Computed values

Task: estimate the rVV10 result for a sheet of SnMoSe4 (space group Cm) (4 layers).
Answer: cleavage energy 0.51 J/m2

Q: What does r2SCAN give for a neutral O vacancy in Sr3LaNb3O12 (space group R3) (O-rich)?
A: The defect formation energy is 6.07 eV.

Q: What does PBEsol give for Ga3AlAs3Bi (space group R3m)?
A: The bulk modulus is 60 GPa.

Q: What does r2SCANh give for Cu16MgGa6ZrB8S32 (space group P-4)?
A: The volume is 16.5 Å³/atom.

Q: What does r2SCAN give for Cs2KNa2ReO6 (space group C2/m, monoclinic)?
A: The field gradient Vzz (Cs) is 17.4 ×10²¹ V/m², the field gradient's asymmetry (Cs) is 0.37, the quadrupole coupling size (Cs) is 1.45 MHz, the highest NQR line (Cs) is 0.306 MHz, the field gradient Vzz (K) is -5.43 ×10²¹ V/m² and the field gradient's asymmetry (K) is 0.29.

Task: estimate the r2SCAN result for SrLaAg2Ge2 (space group P-3m1, trigonal).
Answer: computed band gap 0.00 eV

Task: estimate the r2SCAN result for Ni2PtSb (space group P4/mmm).
Answer: field gradient Vzz (Ni) -5.26 ×10²¹ V/m², field gradient's asymmetry (Ni) 0.33, quadrupole coupling size (Ni) 20.6 MHz, highest NQR line (Ni) 10.5 MHz and field gradient Vzz (Sb) -2.59 ×10²¹ V/m²

Q: What does r2SCAN+U give for Ti5TaO12 (space group C2/m)?
A: The gap slope with pressure is -9.6 meV/GPa, the computed gap slope with log volume is 2.20 eV, the log moment slope with log volume is 0.39 and the hydrostatic bulk modulus is 230 GPa.